DFT results

Crystal & Symmetry & Theory & E above hull [meV per atom] & Cohesive energy per atom [eV per atom] & Fermi-level density of states [per eV per atom] & Bare Sommerfeld coefficient [mJ/(mol K²)] & Density [g/cm^3] \\
\hline
La2Ni9Ga & Cmmm & r²SCAN & 5 & 4.70 & 0.71 & 20.2 & 8.49 \\
CeLa4N5 & I4, #79 & r²SCAN & 2 & 5.93 & 0.32 & 7.6 & 7.06 \\